Simulation summary

V5WSi2 in P-4m2 by r2SCAN meta-GGA => shear modulus 109 GPa, Young's modulus (Y) 280 GPa, transverse contraction ratio 0.29, calculated density 7.82 g/cm^3, bulk modulus B 222 GPa, universal anisotropic index 0.04